DFT results

| Crystal | Space group | Functional | Remark | K/μ | Longitudinal sound velocity [km s⁻¹] | S-wave velocity VS [km s⁻¹] | Average speed of sound [km s⁻¹] | θ_Debye [K] | Minimum lattice contribution to the thermal conductivity [W/m-K] |
|---|---|---|---|---|---|---|---|---|---|
| ytterbium iron germanide YbFe₆Ge₆ | P6/mmm | DFT-r2SCAN | metallic, and in good metals electrons carry most of the heat | 1.53 | 5.29 | 3.13 | 3.46 | 426 | 1.1 |